According to r²SCAN+U, Cs₂NiFeO₄ (#82) has a unit cell volume of 289.6 Å³, a number of formula units Z of 2 and a volume per atom of 18.10 Å³.

At the r²SCAN+rVV10 level, CoGaS₃ (#36) shows a conventional cell volume (20 atoms) of 348.0 Å³.

At the PET-OMat-S (machine-learned potential) level, YRu2Hg3 (P6/mmm) shows a conventional cell volume (Z = 1) of 126.8 Å³.

According to PET-OMat-S (machine-learned potential), Zr₂FeNi₃ (#166) has a unit cell volume (hexagonal axes) of 253.5 Å³ and a number of atoms in the cell of 18.

According to GGA-PBEsol, Ag₃CuAl₆ (#164) has a unit cell volume of 156.6 Å³ and a number of formula units Z of 1.

At the PET-OMAD-S (machine-learned potential) level, AuIn₂Sb₂ (#13) shows a unit-cell volume (Z = 2) of 245.8 Å³ and a volume per atom of 24.58 Å³.

At the SevenNet-0 (machine-learned potential) level, NaCl-type uranium monoarsenide shows a volume of the conventional unit cell (Z = 4) of 193.7 Å³ and a volume per atom of 24.22 Å³.

According to r²SCAN, NaPbCoH₆ (#216) has a cell volume of 373.1 Å³, a number of formula units Z of 4 and a volume per atom of 10.36 Å³.

According to r²SCAN+rVV10, Sn₅SeS₄ (#12) has a cell volume (20 atoms) of 493.4 Å³ and a volume per atom of 24.67 Å³.

At the GGA-PBEsol level, Sc3Ti3Rh4In6 (Amm2) shows a cell volume of 579.8 Å³ and a number of atoms in the cell of 32.

At the r²SCAN level, Pb3CdSnTe5 (R3m) shows a unit cell volume (hexagonal axes, Z = 3) of 987.4 Å³ and a volume per atom of 32.91 Å³.

At the PW91 level, K₅LiF₆ (#164) shows a cell volume V (Z = 1) of 213.2 Å³.

At the r²SCAN+D4 level, (HF)₄(ClF) (#8) shows a cell volume (Z = 2) of 231.4 Å³ and a volume per atom of 11.57 Å³.

According to WC, CaLa₂Hg₃ (#123) has a volume of the unit cell (6 atoms) of 159.8 Å³ and a volume per atom of 26.63 Å³.

At the r²SCAN+D3(BJ) level, HfZr₂SnS₈ (#8) shows a cell volume V of 546.2 Å³, a number of formula units Z of 2 and a volume per atom of 22.76 Å³.

According to r²SCAN, CuAl (#187) has a unit cell volume of 30.98 Å³ and a number of atoms in the cell of 2.